PBEsol run on Ta2NbIr [Ama2] finished: cell volume V (Z = 4) = 267.4 Å³, volume per atom = 16.71 Å³
BLYP run on tetragonal Cu2AlSe2 [I4/mmm] finished: cell volume V (Z = 2) = 221.1 Å³
r2SCAN run on orthorhombic Al4TeS5 [Imm2] finished: cell volume V = 496.7 Å³, number of formula units Z = 2
PBEsol run on tetragonal AuLi [I41/amd] finished: cell volume V = 120.6 Å³, number of atoms in the cell = 8, volume per atom = 15.08 Å³
PBE run on tetragonal CrIr [P4/mmm] finished: cell volume V = 27.90 Å³, number of formula units Z = 1
r2SCAN+rVV10 run on monoclinic Sr2NbN3 [C2/c] finished: cell volume V (Z = 8) = 838.6 Å³
TM run on trigonal CsSnPBr6 [P312] finished: cell volume V = 355.9 Å³, number of atoms in the cell = 9
r2SCAN run on BaPd(CN)4 [P4/mmm] finished: cell volume V = 215.0 Å³, number of atoms in the cell = 10
LDA run on trigonal VTe2 [P-3m1] (remark: doubtful) finished: cell volume V = 68.02 Å³, number of atoms in the cell = 3
MACE-MPA-0+D3(BJ) (machine-learned potential) run on monoclinic BiAsSe2Te [C2/m] finished: cell volume V = 538.0 Å³, number of atoms in the cell = 20, volume per atom = 26.90 Å³
r2SCAN run on Mo3GaSi5 [Fmm2] finished: cell volume V = 491.8 Å³, number of atoms in the cell = 36
r2SCAN run on tetragonal BaInGaTe4 [P-42m] finished: cell volume V (14 atoms) = 522.5 Å³, volume per atom = 37.32 Å³
HSE06 run on rhombohedral HfTi2Al2N5 [R-3m] finished: cell volume V (hexagonal axes, 30 atoms) = 282.4 Å³
PBEsol run on hexagonal BaRh2Zn3 [P6/mmm] finished: cell volume V (6 atoms) = 110.0 Å³
PBE run on KRbAu2 [Fm-3m] finished: cell volume V (16 atoms) = 556.5 Å³
r2SCAN run on Sr2CaPd7B2 [R-3m] finished: cell volume V (hexagonal axes, 36 atoms) = 621.4 Å³